DFT results

| Crystal | Space group | Case | Theory | Result |
|---|---|---|---|---|
| Fe<sub>4</sub>KS<sub>5</sub> | C2/m, No. 12 | - | r²SCAN | cell volume per atom 24.2 Å3/atom |
| MgGaAlSe4 | I-4 | at 1 GPa | GGA-PBEsol | low-frequency dielectric constant 9.0 |